1. MoMg3N4 in Pmn2_1, No. 31, native molybdenum interstitial: r2SCAN with HSE06 band edges (remark: further charges may be stable) PL band width W(300 K) for hole capture by the +1 state 0.42 eV
2. C12H16Br2MnN8 in C2/c, No. 15: r2SCAN+rVV10 valence band edge splitting ΔE_v between spin channels 1.60 eV, opposite-spin conduction band edge above the CBM 0.64 eV
3. Ca3SiF2 in Cmcm, No. 63: LDA calculated E_gap 1.02 eV
4. Sn2Sr in R-3m, No. 166: r2SCAN DOS at the Fermi level (SOC included) 0.14 per eV per atom
5. ZnY8Se4S3 in R-3m, No. 166: r2SCAN CIE L* 70, a* 5, CIELAB yellow-blue coordinate b* 19, C* value in CIELAB color space 20
6. PbZr3O (010) in Cmcm, No. 63, terminated by 2 Zr over Zr: r2SCAN workfunction 3.90 eV
7. In4N2PSb in P3m1, No. 156, biaxially strained by -3% in the (0001) plane: PBEsol calculated E_gap 0.00 eV
8. BaSi2 in P4332, neutral K interstitial, 24-atom cell: HSE06 calculated energy gap between occupied and unoccupied states 0.000 eV
9. SnIrRuMg in F-43m, No. 216: M06-SX electronic DOS in a window of about ±0.2 eV centered on the Fermi energy 0.196 states/eV per atom, Fermi velocity averaged over the Fermi surface 12.33 10⁵ m/s
10. VPbRbO4 in P2_1/m, No. 11: r2SCAN + spin-orbit coupling hole-band spin splitting 0.00 meV, linear spin-splitting coefficient for holes 0.00 eV Å, spin splitting of the conduction band 0.00 meV, spin-splitting coefficient α_CB 0.00 eV Å
11. SnCs4O4 in P2_1/c, No. 14: r2SCAN+rVV10 second-order elastic constant C46 0.0 GPa
12. BaMg2AuCd in I4mm: WC calculated E_gap 0.00 eV
13. CdO(100) (Fm-3m) with an InGaN2(010) (Pmc2_1) [wurtzite (10-10)] overlayer: r2SCAN+rVV10 with HSE06 band edges band offset VBM(InGaN2) − VBM(CdO) 0.93 eV, band offset CBM(InGaN2) − CBM(CdO) 1.65 eV
14. monoclinic ZrO2, zirconium vacancy neighboring substitutional germanium on the zirconium site: HSE06 (remark: the host may rearrange around Ge_Zr–v_Zr(0); the host may rearrange around v_Zr(0); v_Zr can rearrange into a lower defect) complex binding energy (Ge_Zr^0 + V_Zr^0 → (Ge_Zr-V_Zr)^0, positive means attraction) 0.75 eV
15. Rh6Mg5Te in Cmmm, No. 65: r2SCAN Rh 4d PDOS at E_F (states/eV/Rh atom) 0.34, Te 5s PDOS at E_F (states/eV/Te atom) 0.032, Te 5p PDOS at E_F (states/eV/Te atom) 0.13
16. GaKI4 in P2_1/c, No. 14: r2SCAN+rVV10 shifted to the HSE06 gap refractive index extrapolated to infinite wavelength 1.96, ion-clamped dielectric constant 3.82, refractive index n (λ = 589 nm) 2.03, static electronic birefringence 0.021, double refraction for 589 nm light 0.026, Abbe coefficient 18